Computed values

formula & symmetry & case & functional & remark & result \\
\hline
ErMoO4F & P21/c & self-trapped hole & DFT (r2SCAN) & - & trapping energy 0.66 eV; level above valence band 1.73 eV; distortion energy 1.07 eV \\
LaNbO4 & I41/a & self-trapped hole & DFT (r2SCAN) & - & trapping energy 0.49 eV; level above valence band 1.55 eV; distortion energy 1.06 eV \\
SbAsTeSe2 & R3m & self-trapped electron & r2SCAN+rVV10 & no self-trapped carrier was found & trapping energy 0.00 eV \\
MgCdO2 & Cm & self-trapped electron & DFT (r2SCAN) & no self-trapped carrier was found & trapping energy 0.00 eV \\
Y2WO6 & P212121 & self-trapped electron & DFT (r2SCAN) & - & trapping energy 0.71 eV; level below conduction band 1.66 eV; distortion energy 0.95 eV; hopping barrier 0.18 eV \\
Ca5Sn2As6 & Pbam & self-trapped hole & r2SCAN+rVV10 & no self-trapped carrier was found & trapping energy 0.00 eV \\
wurtzite-stannite Cu2ZnGeS4 & Pmn21 & self-trapped electron & DFT (r2SCAN) & no self-trapped carrier was found & trapping energy 0.00 eV \\
MgHgO2 & R-3m & self-trapped electron & DFT (r2SCAN) & no self-trapped carrier was found & trapping energy 0.00 eV \\
wurtzite ZnSe & P63mc & self-trapped electron & DFT (r2SCAN) & no self-trapped carrier was found & trapping energy 0.00 eV \\
GaAl3N4 & Pmn21 & self-trapped electron & DFT (r2SCAN) & no self-trapped carrier was found & trapping energy 0.00 eV \\
Bi3(TeO6)(BO3) & P63 & self-trapped hole & DFT (r2SCAN) & - & trapping energy 0.33 eV; level above valence band 1.10 eV; distortion energy 0.77 eV; hopping barrier 0.09 eV \\
MgCoBO4 & Pnma & self-trapped hole & DFT (r2SCAN) & - & trapping energy 0.47 eV; level above valence band 1.01 eV; distortion energy 0.54 eV; hopping barrier 0.11 eV \\
Ag2In2Se3S & C2 & self-trapped hole & r2SCAN+rVV10 & no self-trapped carrier was found & trapping energy 0.00 eV \\
Li2ScIO6 & R3 & self-trapped electron & DFT (r2SCAN) & - & trapping energy 0.88 eV; level below conduction band 2.23 eV; distortion energy 1.35 eV; hopping barrier 0.88 eV \\
C22H14 & P21 & self-trapped electron & r2SCAN+rVV10 & no self-trapped carrier was found & trapping energy 0.00 eV \\
MgZn2Te3 & Cc & self-trapped hole & r2SCAN+rVV10 & no self-trapped carrier was found & trapping energy 0.00 eV \\
BaZnTe2O7 & Ama2 & self-trapped hole & DFT (r2SCAN) & - & trapping energy 0.29 eV; level above valence band 1.00 eV; distortion energy 0.71 eV; hopping barrier 0.20 eV \\
YF3 & P-3c1 & self-trapped hole & DFT (r2SCAN) & - & trapping energy 1.73 eV; level above valence band 4.62 eV; distortion energy 2.89 eV \\
Sc4C3 & I-43d & self-trapped electron & DFT (r2SCAN) & no self-trapped carrier was found & trapping energy 0.00 eV \\
InGa3O6 & P-1 & self-trapped hole & DFT (r2SCAN) & - & trapping energy 0.55 eV; level above valence band 1.56 eV; distortion energy 1.01 eV; hopping barrier 0.28 eV \\
AgCuZnSiTe4 & I-4 & self-trapped hole & r2SCAN+rVV10 & no self-trapped carrier was found & trapping energy 0.00 eV \\
Sr3ZnPtO6 & R-3c & self-trapped hole & DFT (r2SCAN) & - & trapping energy 0.35 eV; level above valence band 1.07 eV; distortion energy 0.72 eV \\
ScNbO4 & Pnc2 & self-trapped hole & DFT (r2SCAN) & - & trapping energy 0.66 eV; level above valence band 1.80 eV; distortion energy 1.14 eV; hopping barrier 0.21 eV \\
Mg3Se2S & Cc & self-trapped hole & r2SCAN+rVV10 & - & trapping energy 0.17 eV; level above valence band 0.61 eV; distortion energy 0.44 eV; hopping barrier 0.03 eV \\